* Ca2MgIr2Al (Ibam): r²SCAN mean Bader basin volume (Ca) 14.7 Å³, mean Bader basin volume (Mg) 6.0 Å³, mean Bader basin volume (Ir) 40.9 Å³, mean Bader basin volume (Al) 6.9 Å³